Y4In2O (space group P21/m) by DFT (r2SCAN) => ρ 5.39 g/cm3, E_hull (compound itself excluded from the hull) 40 meV/atom, E_coh 4.75 eV atom⁻¹, total density of states (TDOS) at EF 0.33 per eV per atom
monoclinic Tc₆Ca₅O₂₄ (space group C2) by DFT (r2SCAN) => ρ 4.13 g/cm3, E_hull (compound itself excluded from the hull) 17 meV/atom, E_coh 5.46 eV atom⁻¹, total density of states (TDOS) at EF 0.22 per eV per atom
amorphous Ta₀.₆₅Ni₀.₃₅ by DFT (r2SCAN) (remark: a learned potential made the glass) => mass density 14.7 g/cm3
amorphous Co₀.₆₉Ta₀.₁₉Mn₀.₁₂ by DFT (r2SCAN) (remark: a learned potential made the glass) => mass density 10.824 g/cm3, mean coordination number (MCN) 12.56, mean bond distance 2.615 Å, energy of formation 0.046 eV atom⁻¹
monoclinic In₈Ba₈O₁₉ (space group Cm) by r2SCAN+rVV10 => ρ 6.42 g/cm3, E_hull (compound itself excluded from the hull) 22 meV/atom, E_coh 5.00 eV atom⁻¹
orthorhombic Au₂₁Ag₁₂Pt₂Pd (space group Pmmm) by DFT (r2SCAN) => ρ 15.92 g/cm3, E_hull (compound itself excluded from the hull) 6 meV/atom, E_coh 3.45 eV atom⁻¹, total density of states (TDOS) at EF 0.24 per eV per atom
amorphous La64Si36 oxide by a learned potential => mass density 5.138 g/cm3, total atomic number density 65.871 atoms/nm³, average coordination number of the cations 6.108
monoclinic RuCuO₂ (space group P2₁/m) by r2SCAN+U => ρ 7.18 g/cm3, E_hull (compound itself excluded from the hull) 112 meV/atom